| Formula | Symmetry | Method | Result |
|---|---|---|---|
| NiZn<sub>2</sub> | Pnma, no. 62 | r2SCAN, quasi-harmonic to first order, at constant pressure, with the electrons' part, if any | heat capacity at constant pressure at 300 K by r2SCAN 74.1 J/(mol K) |
| Zr<sub>2</sub>Cr<sub>2</sub>Mn<sub>15</sub> | Cm, no. 8 | r²SCAN | energy above hull 88 meV/atom; cohesive energy 3.48 eV/atom; states at Fermi level 0.49 per eV per atom; unenhanced Sommerfeld coefficient 21.8 mJ/(mol K²); density 6.32 g/cm³ |
| TiMo<sub>5</sub>AlAg | Pmm2, no. 25 | PBEsol+DMFT | electronic heat capacity coefficient γ 19.920 mJ/(mol K²) |
| delafossite cuprous aluminate (CuAlO2) | R-3m, no. 166 | r²SCAN | isochoric heat capacity (50 K) 9.6 J/(mol K); isochoric heat capacity (100 K) 24.0 J/(mol K); isochoric heat capacity (200 K) 51.6 J/(mol K); isochoric heat capacity (298 K) 70.0 J/(mol K); isochoric heat capacity (600 K) 90.4 J/(mol K); isochoric heat capacity (1000 K) 96.0 J/(mol K) |
| TiFePtAl | F-43m, no. 216 | r²SCAN | energy above hull 0.0 meV/atom; cohesive energy 5.42 eV/atom; states at Fermi level 0.31 per eV per atom; unenhanced Sommerfeld coefficient 2.92 mJ/(mol K²); density 9.73 g/cm³; formation energy with spin-orbit coupling -0.758 eV/atom |
| Ba<sub>2</sub>CuZn<sub>3</sub>Sn<sub>4</sub> | P-4m2, no. 115 | r²SCAN | energy above hull 38 meV/atom; cohesive energy 2.97 eV/atom; states at Fermi level 0.27 per eV per atom; unenhanced Sommerfeld coefficient 6.3 mJ/(mol K²); density 6.70 g/cm³; formation energy with spin-orbit coupling -0.431 eV/atom |
| Sc2SnTe5 | Cm | PET-MAD, harmonic, on a structure that the potential relaxed and DFT didn't | ratio of the lowest phonon gap's upper edge to its lower (1 if there is no gap) by a learned potential 1; zero-point energy by a learned potential 20.8 meV per atom; vibrational entropy at 298 K by a learned potential 352.0 J/(mol K) |
| Ni<sub>4</sub>In<sub>6</sub>BiSb | Amm2, no. 38 | PBEsol+DMFT | electronic heat capacity coefficient γ 15.48 mJ/(mol K²) |
| Y<sub>3</sub>Mn<sub>2</sub>Ge<sub>7</sub> | Cmmm, no. 65 | r²SCAN | energy above hull 111 meV/atom; cohesive energy 4.31 eV/atom; states at Fermi level 0.43 per eV per atom; unenhanced Sommerfeld coefficient 12.2 mJ/(mol K²); density 6.35 g/cm³ |
| MgNiSi<sub>2</sub>O<sub>6</sub> | C2/c, no. 15 | r2SCAN+U | vibrational entropy (50 K) 3 J/(mol K); vibrational entropy (100 K) 21 J/(mol K); vibrational entropy (200 K) 79 J/(mol K); vibrational entropy (298 K) 135 J/(mol K); vibrational entropy (600 K) 270 J/(mol K); vibrational entropy (1000 K) 387 J/(mol K) |
| Sc<sub>2</sub>Pt<sub>4</sub>GaGe | Amm2, no. 38 | r²SCAN | energy above hull 5 meV/atom; cohesive energy 5.77 eV/atom; states at Fermi level 0.28 per eV per atom; unenhanced Sommerfeld coefficient 5.28 mJ/(mol K²); density 12.69 g/cm³; formation energy with spin-orbit coupling -1.052 eV/atom |
| IrPtGe6S2 | P-1 | r²SCAN | energy above hull 123 meV/atom; cohesive energy 4.47 eV/atom; states at Fermi level 0.31 per eV per atom; unenhanced Sommerfeld coefficient 7.4 mJ/(mol K²); density 7.64 g/cm³; formation energy with spin-orbit coupling -0.261 eV/atom |